Computed values

Na2PtSe2 (Cmc2_1) by r2SCAN (remark: without LO-TO splitting) => highest optical phonon frequency at Γ 227 cm^-1